With r2SCAN+rVV10, with independent particles, we obtain for ordered Mg₀.₅Zn₀.₅SnAs₂ in I4̄ (gap: own, wavelength: 365, period: 100, width: 30, height: 150) a refractive index n of the film at 365 nm of 3.61 and a thin-film extinction coefficient (k) at λ = 365 nm of 1.47.
Calculations on Fe₆CoGe in R3̄m with r2SCAN, with independent particles yield a refractive index n of the film at 365 nm of 2.57.
With r2SCAN with the gap of G0W0@r2SCAN, with independent particles, we obtain for Ru₃OsGa₄Al₄ in C2 (gap: G0W0, wavelength: 365, period: 100, width: 30, height: 150) a refractive index n of the film at 365 nm of 3.58 and a thin-film extinction coefficient (k) at λ = 365 nm of 2.26.